| compound | space group | functional | cell volume (8 atoms) [Å³] | volume per atom [Å³] |
|---|---|---|---|---|
| FeCoB₂ | Pmc2₁ | PET-OMat-S (machine-learned potential) | 62.72 | 7.840 |